r2SCAN+U gives CaZn(CO3)2 (R-3) a unit cell volume (hexagonal axes, 30 atoms) of 321.0 Å³ and a volume per atom of 10.70 Å³.
r2SCAN+D3(BJ) gives MgSc$_{4}$Al$_{5}$ (P4/mmm) a volume of the conventional unit cell (10 atoms) of 187.5 Å³.
r2SCAN gives Co$_{3}$Ga (Immm) a unit cell volume (8 atoms) of 92.04 Å³ and a volume per atom of 11.51 Å³.
r2SCAN gives HfTi$_{2}$Ga$_{2}$ (P4/mbm) a unit cell volume (10 atoms) of 172.1 Å³.
r2SCAN+rVV10 gives Si$_{9}$C$_{9}$F (P$\bar{3}$m1) a unit cell volume of 397.9 Å³, a number of atoms in the cell of 38 and a volume per atom of 10.47 Å³.
PET-OMat-S (machine-learned potential) gives Cd$_{2}$AsI (R3m) a unit cell volume (hexagonal axes) of 428.8 Å³ and a number of formula units Z of 3.
PBEsol predicts that Ta$_{5}$Mo (P4/mmm) has a volume of the conventional unit cell (Z = 1) of 103.3 Å³ and a volume per atom of 17.22 Å³.
r2SCAN predicts that Ti$_{2}$Nb$_{2}$AgCu$_{5}$ (P4mm) has a cell volume of 146.1 Å³ and a number of atoms in the cell of 10.
r2SCAN gives Ir2PtRhAl2 (P4mm) a conventional cell volume (6 atoms) of 83.30 Å³.
MEAM (force field) gives Mn2FeNi (P4/mmm) a volume of the unit cell (Z = 1) of 47.77 Å³ and a volume per atom of 11.94 Å³.
r2SCAN gives Fe$_{7}$Rh (P$\bar{6}$m2) a unit cell volume (8 atoms) of 100.1 Å³.
PBEsol gives rock-salt hafnium(IV) carbide (Fm$\bar{3}$m) a volume of the conventional unit cell of 97.68 Å³ and a number of formula units Z of 4.
PET-OMat-S (machine-learned potential) predicts that HfTa$_{2}$V$_{3}$C$_{3}$ (P3m1) has a unit cell volume of 115.2 Å³ and a number of atoms in the cell of 9.
PET-OMat-S (machine-learned potential) gives LiFeHf$_{2}$O$_{6}$ (R3) a conventional cell volume (hexagonal axes, Z = 3) of 348.0 Å³.
r2SCAN gives rock-salt cadmium(II) telluride a volume of the conventional unit cell of 225.0 Å³ and a number of formula units Z of 4.
r2SCAN gives YSc$_{2}$InN$_{4}$ (P4mm) a cell volume V of 101.2 Å³, a number of formula units Z of 1 and a volume per atom of 12.65 Å³.
rSCAN predicts that L21 ScCu$_{2}$In has a cell volume of 257.7 Å³ and a number of atoms in the cell of 16.
r2SCAN predicts that Rb$_{2}$AgCoCl$_{6}$ (P$\bar{3}$m1) has a conventional cell volume (Z = 1) of 273.4 Å³.
r2SCAN predicts that BIBO (Pna2$_{1}$) has a unit cell volume (Z = 4) of 360.4 Å³.
PBE gives lithium tetraselenophosphate (I$\bar{4}$2m) a unit cell volume (Z = 2) of 375.4 Å³.
revPBE gives A15 Nb$_{3}$Os (Pm$\bar{3}$n) a cell volume V (8 atoms) of 138.6 Å³ and a volume per atom of 17.32 Å³.
rigid-ion Morse (force field) gives Ba$_{3}$ZrTi$_{2}$O$_{9}$ (P4mm) (remark: doubtful) a unit cell volume (15 atoms) of 203.0 Å³ and a volume per atom of 13.54 Å³.
PET-MAD-S 1.6 (machine-learned potential) gives Al$_{4}$GaSb$_{5}$ (I$\bar{4}$) a unit-cell volume of 588.8 Å³ and a number of formula units Z of 2.
r2SCANh predicts that manganous bromide (P$\bar{3}$) has a unit cell volume of 565.1 Å³ and a number of formula units Z of 7.